| Formula | Space group | Functional | Remark | Result |
|---|---|---|---|---|
| ScRhH3 | Pm-3m | r2SCAN | - | volume of the conventional unit cell (5 atoms) 43.65 Å³ |
| L12 Fe3Ge | - | PBEsol | - | unit-cell volume 46.54 Å³; number of formula units Z 1; volume per atom 11.64 Å³ |
| FeCo3Pd4Ni6 | Pm | r2SCAN | - | unit-cell volume (14 atoms) 170.6 Å³; volume per atom 12.19 Å³ |
| LiMnPO4 | Cmcm | r²SCAN+U | - | unit-cell volume (28 atoms) 292.6 Å³ |
| Hf3Ru2Au | P4/mmm | PBEsol | - | unit cell volume (6 atoms) 104.4 Å³; volume per atom 17.39 Å³ |
| AgSnTe2 | R-3m | r²SCAN+rVV10 | - | cell volume V (hexagonal axes, 12 atoms) 326.5 Å³ |
| Mg2Ir6B | Fm-3m | r2SCAN | - | cell volume 502.2 Å³; number of formula units Z 4 |
| Cd2HgSe3 | I-4m2 | PET-OMAD-S (machine-learned potential) | - | cell volume (12 atoms) 340.3 Å³ |
| Sr2BaCd3Pb2Te8 | C2/m | PBEsol | - | unit cell volume 1052 Å³; number of formula units Z 2 |
| C13H10N4Se5 | C2 | rVV10 | doubtful: the cells may differ in a second way, such as a distortion that only some of them made, so their differences needn't come from the stated change | conventional cell volume (Z = 2) 806.2 Å³ |
| WRe2S5Te | Cm | r²SCAN+D3(BJ) | - | cell volume V (Z = 2) 349.0 Å³; volume per atom 19.39 Å³ |
| LaScAg2Cd2P4 | P3m1 | r2SCAN | - | unit cell volume 419.0 Å³; number of atoms in the cell 20; volume per atom 20.95 Å³ |
| TiMo2NbC2 | Pm | MACE-MPA-0 (machine-learned potential) | - | conventional cell volume (Z = 1) 77.15 Å³ |
| Cu2ZnGeS2Se2 | Fmm2 | HSE06 | - | volume of the conventional unit cell (Z = 4) 654.1 Å³ |
| CrCo4Ga3 | P4/mmm | WC | - | unit cell volume 92.30 Å³; number of atoms in the cell 8; volume per atom 11.54 Å³ |
| WRh3 | Pm-3m | PET-MAD-S 1.6 (machine-learned potential) | - | cell volume V (Z = 1) 56.42 Å³ |